{"compound": "intermetallic LuAu₃", "space_group": "I4/mmm", "method": "linear response in PBEsol", "electron-phonon coupling λ": 0.34}